DFT results

Task: estimate the r2SCAN + spin-orbit coupling result for rhombohedral Na4MgF6 (space group R-3c).
Answer: r2SCAN Eg w/ SOC 7.16 eV

Task: estimate the r2SCAN + spin-orbit coupling result for monoclinic RbAuBrCl2 (space group C2/m).
Answer: r2SCAN Eg w/ SOC 0.62 eV